First-principles data

| compound | symmetry | method | reflectance at 450 nm [%] | reflectance at 550 nm [%] | reflectance at 633 nm [%] | reflectance at 650 nm [%] |
|---|---|---|---|---|---|---|
| rhombohedral BaMg2Ag2Ga2 | R-3m | r2SCAN | 45 | 38 | 53 | 56 |
| tetragonal CaSc4Ni5 | P4/mmm | r2SCAN | 38 | 36 | 47 | 50 |